Computed values

| compound | symmetry | functional | result |
|---|---|---|---|
| AgCuHgSnS4 | I-4 | r2SCAN | interband ε2 (3 eV) 3.8; interband ε2 (5 eV) 6.1 |
| CsSbTeO6 | Imma | r2SCAN | bulk modulus 131 GPa |
| In2AlPAs2 | P3m1 | r2SCAN | lowest optical phonon at the zone centre (negative if imaginary) 47.78 cm⁻¹; mean lattice thermal conductivity at 300 K 24.57 W/(m K); lattice thermal conductivity across the c axis at 300 K 27.02 W/(m K); lattice thermal conductivity along the c axis at 300 K 19.68 W/(m K); mean lattice thermal conductivity at 300 K with a single isotope of each element 24.64 W/(m K) |
| Sr2GaSnBi | Pmmn | HSE06 | calculated band gap with spin-orbit coupling 0.00 eV |
| LaRh2Sn | P63/mmc | r2SCAN | shear modulus 33 GPa; Young's modulus 87 GPa |
| LaYO3 | P21/m | PBEsol | lowest optical phonon at the zone centre (negative if imaginary) 95.21 cm⁻¹; mean electronic relative permittivity 3.823; long-wavelength refractive index (mean over directions) 1.955 |
| LaAgGa2Al4 | P4/mmm | r2SCAN | superconducting gap 0.024 meV; London penetration depth 61 nm; coherence length 4100 nm; Sommerfeld coefficient with phonon enhancement 7.0 mJ/(K² mol of formula units); states of both spins at Fermi level 0.27 per eV per atom; plasma energy 3.8 eV |
| HgB2Si8N8 | P-3m1 | LDA | formation energy 1.0 eV/atom |
| NaLaHgF6 | P3 | HSE06 | calculated least direct gap 5.58 eV; calculated band gap with spin-orbit coupling 5.20 eV; calculated least direct gap with spin-orbit coupling 5.37 eV |
| Zr4SnC2As | P-6m2 | HSE06 | calculated band gap 0.0 eV |
| La3Pt4Ge4 | Immm | r2SCAN | plasma frequency 3.54 eV; rms Fermi velocity 4.25 ×10⁵ m/s; resistivity times mean free path 17.7 ×10⁻¹⁶ Ω m²; lowest plasma frequency 3.07 eV; highest plasma frequency 3.97 eV; resistivity times mean free path along best axis 13.7 ×10⁻¹⁶ Ω m² |
| BaIrGa6 | P4/mmm | r2SCAN | calculated band gap with spin-orbit coupling 0.00 eV |